First-principles data

Within r2SCAN+rVV10, Se₂F in P1 (temp. 300 K) is found to have a median mean free path of heat-carrying phonons of 4.7 nm, a median group velocity of heat-carrying phonons of 1.7 km/s and a κ-weighted median phonon relaxation time of 2.7 ps. Within r2SCAN+U, barium iron scandium oxide (Ba₂FeScO₆) in Fm-3m (temp. 600 K) is found to have a median mean free path of heat-carrying phonons of 24 nm, a median group velocity of heat-carrying phonons of 3.4 km/s and a κ-weighted median phonon relaxation time of 5.7 ps. Within r2SCAN+U, BaMn(SeO4)2 in R-3 (at 600 K) is found to have a median mean free path of heat-carrying phonons of 4.2 nm, a median group velocity of heat-carrying phonons of 2.1 km/s and a κ-weighted median phonon relaxation time of 1.6 ps. Within DFT (r2SCAN), LaAlO3 in Imma (at 300 K) is found to have a median mean free path of heat-carrying phonons of 4.4 nm, a median group velocity of heat-carrying phonons of 3.8 km/s and a κ-weighted median phonon relaxation time of 1.1 ps. Within r2SCAN+rVV10, Sr3Ga2As4 in C2/c (at 300 K) is found to have a median mean free path of heat-carrying phonons of 32 nm, a median group velocity of heat-carrying phonons of 2.3 km/s and a κ-weighted median phonon relaxation time of 12 ps. sodium gadolinium selenide (NaGdSe₂) in R-3m (temp. 300 K) was studied in r2SCAN+rVV10, where its median mean free path of heat-carrying phonons equals 21 nm, its median group velocity of heat-carrying phonons equals 1.7 km/s and its κ-weighted median phonon relaxation time equals 12 ps. ordered Ge₀.₅Si₀.₅ in C2/m (temp. 600 K) was studied in DFT (r2SCAN), where its median mean free path of heat-carrying phonons equals 270 nm, its median group velocity of heat-carrying phonons equals 3.3 km/s and its κ-weighted median phonon relaxation time equals 68 ps. silver indium selenide (AgIn₅Se₈) in P-42m (temp. 600 K) was studied in r2SCAN+rVV10, where its median mean free path of heat-carrying phonons equals 8.6 nm, its median group velocity of heat-carrying phonons equals 1.4 km/s and its κ-weighted median phonon relaxation time equals 5.8 ps. Within DFT (r2SCAN), magnesium manganese selenide (Mg₆MnSe₈) in Fm-3m (temp. 600 K) is found to have a median mean free path of heat-carrying phonons of 11 nm, a median group velocity of heat-carrying phonons of 2.4 km/s and a κ-weighted median phonon relaxation time of 4.2 ps. FeTi2O5 in Cmcm (at 600 K) was studied in r2SCAN+U, where its median mean free path of heat-carrying phonons equals 17 nm, its median group velocity of heat-carrying phonons equals 3.7 km/s and its κ-weighted median phonon relaxation time equals 4.2 ps. InGeAsS in P3m1 (temp. 600 K) was studied in r2SCAN+rVV10, where its median mean free path of heat-carrying phonons equals 32 nm, its median group velocity of heat-carrying phonons equals 2.1 km/s and its κ-weighted median phonon relaxation time equals 14 ps. Within DFT (r2SCAN), HfZrON2 in I4mm (at 300 K) is found to have a median mean free path of heat-carrying phonons of 120 nm, a median group velocity of heat-carrying phonons of 3.4 km/s and a κ-weighted median phonon relaxation time of 35 ps. Within DFT (r2SCAN), Sr₃Li₄Ge₂N₆ in C2/m (temp. 300 K) is found to have a median mean free path of heat-carrying phonons of 13 nm, a median group velocity of heat-carrying phonons of 2.7 km/s and a κ-weighted median phonon relaxation time of 4.5 ps. spinel In₅CuS₈ (temp. 300 K) was studied in DFT (r2SCAN), where its median mean free path of heat-carrying phonons equals 68 nm, its median group velocity of heat-carrying phonons equals 2.2 km/s and its κ-weighted median phonon relaxation time equals 24 ps. Within DFT (r2SCAN), CuBa₂PO in P2₁/m (temp. 300 K) is found to have a median mean free path of heat-carrying phonons of 42 nm, a median group velocity of heat-carrying phonons of 2.1 km/s and a κ-weighted median phonon relaxation time of 17 ps. Tl2Ti(IO3)6 in R-3 (at 300 K) was studied in DFT (r2SCAN), where its median mean free path of heat-carrying phonons equals 14 nm, its median group velocity of heat-carrying phonons equals 1.5 km/s and its κ-weighted median phonon relaxation time equals 8.6 ps. γ-P3N5 in Imm2 (at 600 K) was studied in DFT (r2SCAN), where its median mean free path of heat-carrying phonons equals 31 nm, its median group velocity of heat-carrying phonons equals 6.1 km/s and its κ-weighted median phonon relaxation time equals 3.6 ps. Within DFT (r2SCAN), barium orthotellurate in R-3 (temp. 600 K) is found to have a median mean free path of heat-carrying phonons of 19 nm, a median group velocity of heat-carrying phonons of 2.1 km/s and a κ-weighted median phonon relaxation time of 7.9 ps. Within DFT (r2SCAN), montebrasite (LiAlPO₅H) (temp. 300 K) is found to have a median mean free path of heat-carrying phonons of 36 nm, a median group velocity of heat-carrying phonons of 4.7 km/s and a κ-weighted median phonon relaxation time of 7.4 ps. sodium cuprate(III) in C2/m (temp. 600 K) was studied in DFT (r2SCAN), where its median mean free path of heat-carrying phonons equals 9.8 nm, its median group velocity of heat-carrying phonons equals 4.0 km/s and its κ-weighted median phonon relaxation time equals 2.1 ps. Within DFT (r2SCAN), cobalt nickel silicide (CoNi₃Si₈) in Pm-3m (temp. 300 K) is found to have a median mean free path of heat-carrying phonons of 36 nm, a median group velocity of heat-carrying phonons of 4.1 km/s and a κ-weighted median phonon relaxation time of 8.9 ps. SrMg2Ga2N4 in Cm (at 600 K) was studied in DFT (r2SCAN), where its median mean free path of heat-carrying phonons equals 17 nm, its median group velocity of heat-carrying phonons equals 3.3 km/s and its κ-weighted median phonon relaxation time equals 5.0 ps. Within DFT (r2SCAN), ordered Mg₀.₂Cd₀.₈O in I-4 (temp. 300 K) is found to have a median mean free path of heat-carrying phonons of 79 nm, a median group velocity of heat-carrying phonons of 2.6 km/s and a κ-weighted median phonon relaxation time of 32 ps. Within DFT (r2SCAN), Ca2ZrTiGe2O10 in P-1 (at 300 K) is found to have a median mean free path of heat-carrying phonons of 11 nm, a median group velocity of heat-carrying phonons of 3.3 km/s and a κ-weighted median phonon relaxation time of 3.4 ps.